DFT results

orthorhombic Au₆LiAg (Cmmm, No. 65) by r2SCAN meta-GGA → mean Li–neighbor distance (12 nearest neighbors) 2.878 Å